Simulation summary

Crystal; Space group; Method; Remark; Result
Au5CuSn2; Pmm2; DFT (PBE); doubtful: it relaxed to a cell whose proportions differ from the given one's by over 8%; unit cell volume (8 atoms) 149.9 Å³
orthorhombic Ni2GeSi; Pmn21; DFT (PBE); -; "volume of the conventional unit cell 103.8 Å³; number of atoms in the cell 8"
K2SO4; P-3m1; DFT (PBE); -; volume of the unit cell (14 atoms) 239.5 Å³
rhombohedral CaZn2WO6; R3; vdW-DF2; -; conventional cell volume (hexagonal axes, 30 atoms) 386.2 Å³
V2AlC MAX phase; -; r2SCAN meta-GGA; -; "volume of the unit cell 94.61 Å³; number of atoms in the cell 8"
orthorhombic Zn2H3(BF4); Pmn21; r²SCAN+rVV10; -; volume of the unit cell (20 atoms) 233.8 Å³
HfMoN2; P4/mmm; AM05; -; "unit-cell volume 42.65 Å³; number of atoms in the cell 4; volume per atom 10.66 Å³"
GeSc2Te4; R3m; rVV10; -; "unit-cell volume (hexagonal axes) 641.3 Å³; number of atoms in the cell 21"
BaLaCrO4; Cmc21; r²SCAN+U; -; "volume of the conventional unit cell (28 atoms) 397.0 Å³; volume per atom 14.18 Å³"
monoclinic Mn5Rh2; C2/m; r2SCAN meta-GGA; -; cell volume (14 atoms) 196.3 Å³
SbBrCl6; C2/m; optB86b-vdW; -; "volume of the unit cell 472.0 Å³; number of atoms in the cell 16"
monoclinic Ag16Hg8MoSi7O32; P2; r2SCAN meta-GGA; -; "conventional cell volume 933.8 Å³; number of atoms in the cell 64"
monoclinic Hg8SeS3Te4; C2; optPBE-vdW; -; "unit cell volume 1044 Å³; number of formula units Z 2"
tetragonal Sr4Sb2O; I-42d; revTPSS; -; "conventional cell volume 1145 Å³; number of atoms in the cell 28"
cubic CuZnN; F-43m; r²SCAN+rVV10; -; "volume of the unit cell 129.7 Å³; number of formula units Z 4"
cubic W2MoTc; Fm-3m; r2SCAN meta-GGA; -; cell volume (Z = 4) 246.7 Å³
triclinic CaLu2HfO6; P-1; r2SCAN meta-GGA; -; "unit-cell volume 249.4 Å³; number of formula units Z 2; volume per atom 12.47 Å³"
Li2Ni3SbO8; R-3; r²SCAN+U; -; unit cell volume (hexagonal axes, 42 atoms) 428.0 Å³
cubic Cs2NaFeF6; Fm-3m; DFT (PBEsol); -; cell volume (40 atoms) 658.5 Å³
hexagonal Hf2ZrNbN4; P-6m2; PET-MAD-S 1.6 (machine-learned potential); -; cell volume V (8 atoms) 91.27 Å³
tetragonal HfTiZn2; P4mm; DFT-LDA; -; "volume of the unit cell 63.07 Å³; number of formula units Z 1; volume per atom 15.77 Å³"
Mg2HgZn2Te5; I-4m2; DFT (PBEsol); -; "cell volume V 627.3 Å³; number of atoms in the cell 20"
cubic double perovskite Ba2FeMoO6; -; PET-OMat-S (machine-learned potential); -; "cell volume 557.7 Å³; number of atoms in the cell 40"
orthorhombic Sr3TaF11; Cmce; r²SCAN+rVV10; -; "cell volume V 1672 Å³; number of atoms in the cell 120"